DFT results

## IrAg2Zn5 (I4/mmm)
r2SCAN results
unit cell volume: 233.0 Å³
number of formula units Z: 2
volume per atom: 14.56 Å³

## Zr2CBi (P63/mmc, No. 194)
r2SCAN results
unit cell volume (8 atoms): 150.5 Å³

## BaSrBiO4 (I4mm)
r2SCAN results
unit cell volume (14 atoms): 246.8 Å³

## Fe4Pt3Ni (Pmmm, No. 47)
PBEsol results
unit cell volume: 102.4 Å³
number of atoms in the cell: 8
volume per atom: 12.80 Å³

## Ca2HFBr2 (P-4m2, No. 115)
HSE06+D3(BJ) results
unit cell volume (Z = 1): 112.7 Å³
volume per atom: 18.78 Å³

## bixbyite In2O3
r2SCAN results
unit cell volume: 1055 Å³
number of atoms in the cell: 80

## SiGe3N4O2 (P1)
MACE-MPA-0 (machine-learned potential) results
unit cell volume: 137.1 Å³
number of formula units Z: 1

## HfTaNbC3 (I4mm, No. 107)
r2SCAN+D3(BJ)-ATM results
unit cell volume (Z = 2): 138.0 Å³

## MgCo2BiO6 (R3)
PET-OMAD-S (machine-learned potential) results
unit cell volume (hexagonal axes, 30 atoms): 298.4 Å³

## HfMo2N3 (P-3m1)
r2SCAN results
unit cell volume: 127.0 Å³
number of atoms in the cell: 12

## W4NbMoC6 (Cm, No. 8)
PBEsol results
unit cell volume: 250.7 Å³
number of formula units Z: 2
volume per atom: 10.45 Å³

## La4Zn2Al (R-3m, No. 166)
MACE-MPA-0 (machine-learned potential) results
unit cell volume (hexagonal axes, 21 atoms): 610.2 Å³